Formula; Symmetry; Functional; Volume [Å^3/atom]
orthorhombic Rb2Li3Cl5; Immm, No. 71; DFT-r2SCAN; 24.8
orthorhombic Rb2KCo2F7; Imm2, No. 44; r²SCAN+U; 15.3